First-principles data

Sr3Zr2O7 (I4/mmm) by HSE06 -> unit cell volume (Z = 2) 356.6 Å³